At the optB86b-vdW level, La2IrAs [Fm-3m, cubic] shows a net magnetic moment of 0.00 μB/formula unit.

According to r²SCAN+rVV10, Rb2Ce2HfS6 [C2/m, monoclinic] has a magnetic moment of 2.00 μB/formula unit.

At the optB86b-vdW level, Li3CrMo2O6 [C2/m, monoclinic] (remark: not the ground state) shows a magnetic moment of 1.78 μB/formula unit.

According to PBE, Sc3Mn2Ge3 [Cmcm, orthorhombic] has a net moment of 0.00 μB/formula unit.

At the HSE06 level, calcium metatantalate (CaTa2O6) [Pmma, orthorhombic] shows a total magnetic moment of 0.00 μB/formula unit.

At the r²SCAN+rVV10 level, Pb3Ti2O7 [Cmc21, orthorhombic] shows a magnetic moment of 0.00 μB/formula unit.

According to PBEsol, U3Ni3Sb4 [I-43d] has a net moment of 6.0 μB/formula unit.

According to LDA, Sr2Rh2Co [Immm] (remark: other calculations of this phase find no net moment) has a total spin moment per formula unit of 1.92 μB.

At the r²SCAN+rVV10 level, Mg2PtSi [P63/mmc, hexagonal] shows a M_tot of 0.00 μB per formula unit.

According to r²SCAN+U, BaSrFeWO6 [Cm, monoclinic] has a M_tot of 0.00 μB per formula unit.

At the PBEsol level, AlTi2O4 [Fd-3m, cubic] shows a magnetic moment per formula unit of 0.00 μB.

At the r²SCAN level, ThMnCoSi2 [I4/mmm, tetragonal] shows a total magnetic moment of 0.00 μB per formula unit.

According to r²SCAN, Ni7Fe2Si3O16 [R3m, rhombohedral] has a total magnetic moment per formula unit of 0.00 μB.

According to r²SCAN, SnTaSe2 [P-6m2] has a total spin moment per formula unit of 0.00 μB.

According to r²SCAN+SOC, Hf2CrRh [P4/mmm, tetragonal] has a total magnetic moment per formula unit of 0.95 Bohr magnetons.

According to LAK, Ni2FeTaO6 [R3] (remark: other calculations of this phase find no net moment) has a total magnetic moment of 5.0 μB per formula unit.